HfSe4V (space group P2/m)
functional: PBE+D3(BJ)
unit cell volume: 128.7 Å³
number of formula units Z: 1
volume per atom: 21.45 Å³